First-principles data

r2SCAN-L gives θ-Al₂Cu in I4/mcm a unit cell volume of 173.1 Å³ and a number of atoms in the cell of 12.
HSE gives Cs₂Ta₂TeSSe₄ in P1 a conventional cell volume (10 atoms) of 329.4 Å³.
r2SCAN+rVV10 predicts that Ho₇FeI₁₂ in R3̄ has a cell volume V (hexagonal axes, Z = 3) of 2138 Å³.
r²SCAN gives TiSnO₄ in Pm a cell volume of 136.6 Å³ and a number of atoms in the cell of 12.